Simulation summary

Task: estimate the r²SCAN result for F1 O6 P2 Y1 [I2<sub>1</sub>2<sub>1</sub>2<sub>1</sub>].
Answer: computed E<sub>gap</sub> 6.03 eV

Q: What does r2SCANh give for NaBaLa3O6 [R-3c]?
A: The computed E<sub>gap</sub> is 4.76 eV.

Task: estimate the r²SCAN result for C1 N1 Na1 O1 [R3m] (8 GPa).
Answer: computed E<sub>gap</sub> 5.22 eV

Q: What does r²SCAN give for Ba1 Ca2 Mg1 O8 Si2 [P-3]?
A: The computed E<sub>gap</sub> is 6.01 eV.

Task: estimate the r2SCAN+U result for FeWCl5 [C2/m].
Answer: computed E<sub>gap</sub> 2.90 eV

Task: estimate the r2SCAN+U result for Co1 Fe3 Li2 O6 [C2].
Answer: computed E<sub>gap</sub> 1.35 eV

Q: What does HSE06 give for YBiO2Cl2 [P4/nmm]?
A: The computed E<sub>gap</sub> is 3.89 eV.

Q: What does rVV10 give for Mg1 O4 Sn3 [P4mm]?
A: The computed E<sub>gap</sub> is 1.26 eV.

Measurements on NaCl (Fm-3m) find a band gap of 8.5 eV (rock-salt, approximate).
Q: What does LDA give for rock-salt NaCl?
A: The computed E<sub>gap</sub> is 4.75 eV.

Q: What does PBE give for Cl3 Cs1 Yb1 [Imma]?
A: The computed E<sub>gap</sub> is 0.66 eV.

Task: estimate the HSE06 result for Br6 Pd1 Tc1 [R3].
Answer: computed E<sub>gap</sub> 1.74 eV

Task: estimate the an optimally tuned hybrid with spin-orbit coupling result for Cu2BH3S4 [P1].
Answer: computed E<sub>gap</sub> 3.79 eV

Q: What does r²SCAN give for Li2Mg5Ni3O10 [P-1]?
A: The computed E<sub>gap</sub> is 0.00 eV.

Q: What does HSE06 give for Cs2 Hg3 Te4 [Ibam]?
A: The computed E<sub>gap</sub> is 1.57 eV.

Task: estimate the HSEsol result for ordered In<sub>0.5</sub>Al<sub>0.5</sub>Sb [I-42d].
Answer: computed E<sub>gap</sub> 1.38 eV

Q: What does r2SCAN+rVV10 give for Bi1 Cs1 H2 Mg2 [P-3m1]?
A: The computed E<sub>gap</sub> is 1.70 eV.

Q: What does HSE06 give for Li3 Pt4 Sb7 Sc6 [R3]?
A: The computed E<sub>gap</sub> is 0.13 eV.

Q: What does PBE give for MgHgS2 [P-4m2] (-2% biaxial strain in the (001) plane)?
A: The computed E<sub>gap</sub> is 1.08 eV.

Q: What does PBE0 give for Al1 B1 N1 P1 [P-6m2]?
A: The computed E<sub>gap</sub> is 1.10 eV.

Q: What does r²SCAN give for CuIn2 [P4/mmm]?
A: The computed E<sub>gap</sub> is 0.00 eV.

Q: What does PBEsol give for hexagonal La2O2S [P-3m1] (+4.5% biaxial strain in the (0001) plane, other dimensions held)?
A: The computed E<sub>gap</sub> is 2.89 eV.

Experimentally, unstrained CdS (sphalerite, F-43m) has a band gap of 2.42 eV (298 K).
Task: estimate the HSE06@PBE result for hawleyite (CdS) ((001) biaxial strain, ε = +1.5%).
Answer: computed E<sub>gap</sub> 1.93 eV

Q: What does MS2 give for In2 N1 P1 [P-4m2]?
A: The computed E<sub>gap</sub> is 0.00 eV.

Q: What does revPBE give for Ag1 Ga2 Ti1 [P4/mmm]?
A: The computed E<sub>gap</sub> is 0.00 eV.